First-principles data

Compound & Space group & System & Functional & net magnetic moment μ [μB per atom] \\
\hline
triclinic Mg₂ZnCoF₈ & P1̄, #2 & - & r²SCAN & 0.2 \\
NiFeO3 & R3 & - & r²SCAN+U & 0.4 \\
monoclinic Tl₂Cd₂O₃ & P2₁/c, #14 & - & HSE06 & 0.0 \\
tetragonal TaMnNi₂ & P4/mmm, #123 & - & r²SCAN & 0.5 \\
orthorhombic Sr₂GdO₄ & Pbam, #55 & - & HSE06 & 0.9 \\
monoclinic Fe₂Al₉Si₄O₂₄ & C2/m, #12 & - & r²SCAN+U & 0.0 \\
Co3Rh4O12 & Im-3 & - & r²SCAN+U & 0.1 \\
trigonal Co₃Pd₂Ge₃ & P3m1, #156 & at the lattice parameters of Co₃Pd₂Ni₃ & HSE03 & 0.6 \\
tetragonal TiNbMo₂N₂ & P4mm, #99 & - & r²SCAN & 0.0 \\
triclinic Mn₃Cr(PO₄)₄ & P1, #1 & - & r²SCAN+U & 0.0 \\
BaFeF6 & R-3m & - & r²SCAN+U & 0.5 \\
tetragonal In₄As₃Te & I4̄2m, #121 & - & r²SCAN+rVV10 & 0.0 \\